Calculated properties

Compound, Space group, Method, Result
Zn2FeScO5, "Pm, #6", r²SCAN+U, atomic volume 11.6 Å³ per atom
Ca2LaAl9, "R-3m, #166", DFT (r2SCAN), optical reflectivity R at 450 nm 64 %; optical reflectivity R at 550 nm 64 %; optical reflectivity R at 633 nm 69 %; optical reflectivity R at 650 nm 68 %
Rb2ZrSiO5, "Pnma, #62", r²SCAN shifted to the HSE06 gap, lowest photon energy with direct absorption coefficient α_dir ≥ 1 μm⁻¹ 5.36 eV; calculated absorption edge offset above Eg 0.05 eV; lowest photon energy with direct absorption coefficient α_dir ≥ 10 μm⁻¹ 6.06 eV; direct-transition absorption coefficient α(589 nm) 0.00 per μm; photovoltaic efficiency limit of a 0.5 μm film from direct optical transitions 0.0 %
Na4CdH6, "Cc, #9", DFT (r2SCAN), mh* along b 1.8 m_0; hole effective mass at 5° from the c* axis 3.2 m_0; mh* (5° from a) 3.7 m_0